{"formula": "Y2IrSi", "sg": "No. 38", "case": "-2% uniaxial strain along [001]", "xc": "PBEsol", "frequency of the lowest Γ-point optical mode (negative values denote imaginary frequencies) [cm⁻¹]": 90.71}
{"formula": "ZrPt3B", "sg": "No. 221", "xc": "GAM", "frequency of the lowest Γ-point optical mode (negative values denote imaginary frequencies) [cm⁻¹]": -42.69}